We ran r2SCAN on SrBe2N2 in I4/mcm and found that its electronic part of the relative permittivity (ε<sub>el</sub>) is 4.66, its lattice contribution to the static dielectric constant is 7.24, its index of refraction (n) is 2.16, its birefringence Δn is 0.028, its sub-bandgap reflectance is 0.134 and its electronic polarizability α<sub>e</sub> is 7.77 Å³ per formula unit.